Computed values

Crystal, Space group, Functional, Result
Y2Pt3GeSi4, "P-4m2, #115", r²SCAN, E_hull 49 meV per atom; cohesion energy 5.74 eV atom⁻¹; N(EF) 0.28 per eV per atom; band-structure Sommerfeld coefficient γ_band 6.6 mJ/(mol K²); mass per unit volume 9.04 g/cc; SOC-corrected formation energy -0.952 eV atom⁻¹
PdPt4, "Immm, #71", r²SCAN, E_hull 6 meV per atom; cohesion energy 5.38 eV atom⁻¹; N(EF) 1.60 per eV per atom; band-structure Sommerfeld coefficient γ_band 18.85 mJ/(mol K²); mass per unit volume 19.35 g/cc
Ti3Ni2Pd2P4, "Pm, #6", r²SCAN, E_hull 26 meV per atom; cohesion energy 5.07 eV atom⁻¹; N(EF) 0.24 per eV per atom; band-structure Sommerfeld coefficient γ_band 6.2 mJ/(mol K²); mass per unit volume 6.34 g/cc
Np5PS4, "I4/m, #87", r²SCAN, E_hull 2 meV per atom; cohesion energy 5.68 eV atom⁻¹; N(EF) 0.60 per eV per atom; band-structure Sommerfeld coefficient γ_band 14.1 mJ/(mol K²); mass per unit volume 9.73 g/cc; SOC-corrected formation energy -1.897 eV atom⁻¹
AlP3, "R-3m, #166", r²SCAN, E_hull 135 meV per atom; cohesion energy 3.67 eV atom⁻¹; N(EF) 0.03 per eV per atom; band-structure Sommerfeld coefficient γ_band 0.32 mJ/(mol K²); mass per unit volume 2.91 g/cc
CaPt2Al5, "Immm, #71", r²SCAN, E_hull 48 meV per atom; cohesion energy 4.79 eV atom⁻¹; N(EF) 0.27 per eV per atom; band-structure Sommerfeld coefficient γ_band 5.12 mJ/(mol K²); mass per unit volume 6.43 g/cc; SOC-corrected formation energy -0.860 eV atom⁻¹
Ca2RhAg, P4/mmm, r²SCAN, E_hull 24 meV per atom; cohesion energy 3.45 eV atom⁻¹; N(EF) 0.26 per eV per atom; band-structure Sommerfeld coefficient γ_band 2.48 mJ/(mol K²); mass per unit volume 5.45 g/cc
Cs2Pa3OsO12, "R-3m, #166", r²SCAN, E_hull 50 meV per atom; cohesion energy 6.32 eV atom⁻¹; N(EF) 0.14 per eV per atom; band-structure Sommerfeld coefficient γ_band 5.8 mJ/(mol K²); mass per unit volume 6.41 g/cc; SOC-corrected formation energy -2.857 eV atom⁻¹